Simulation summary

formula	symmetry	functional	result
larnite (dicalcium silicate)	-	G0W0@r2SCAN	quasi-particle gap from single-shot GW 7.95 eV
La2GeS	I41/amd	DFT-HSE06	calculated VBM–CBM gap 0.0 eV